First-principles data

When ZrTiCN [R3m] (-2.4% uniaxial deformation along [1-100]) is calculated with r2SCAN meta-GGA, the mean lateral strain ε_lat is 0.535 %.

We ran r2SCAN meta-GGA on BaLaTi2N5 [P4/mmm] (+0.5% uniaxial strain along [001]) and found that its mean lateral strain ε_lat is -0.116 %.

We ran r2SCAN meta-GGA on Hf2S [P63/mmc] (-0.8% uniaxial deformation along [1-100]) and found that its mean lateral strain ε_lat is 0.219 %.

We ran r2SCAN meta-GGA on Ga5In2P7 [R3m] (+3% uniaxial deformation along [0001]) and found that its mean lateral strain ε_lat is -0.540 %.

We ran r2SCAN meta-GGA on Sc3Sb2Te [P63/mmc] (+2% uniaxial strain along [1-100]) and found that its mean lateral strain ε_lat is -0.556 %.

We ran r2SCAN meta-GGA on TiAl3-type Ga3Nb (-0.8% uniaxial deformation along [001]) and found that its mean lateral strain ε_lat is 0.125 %.

When CrAl3 [I4/mmm] (+1% uniaxial strain along [001]) is calculated with GGA-PBEsol (remark: not the ground state), the mean lateral strain ε_lat is -0.217 %.

We ran HSE06+D3 on CuAu-ordered AlCuSe2 (+1.6% uniaxial deformation along [110]) and found that its mean lateral strain ε_lat is -0.579 %.

When Ga4P2AsSb [P3m1] (-1% uniaxial deformation along [1-100]) is calculated with r2SCAN meta-GGA, the mean lateral strain ε_lat is 0.233 %.